Computed values

Calculations on C4H16In2N2Sb2Se7 in C2/c with r2SCAN+rVV10 yield a b-axis hole mass mh,b of 1.5 m₀, an a-axis hole mass mh,a of 2.0 m₀ and an effective mass of holes along c* of 31 m₀.

Calculations on Y3Ni6Zn5 in Immm with r2SCANh yield an enthalpy of formation of -0.4 eV/atom.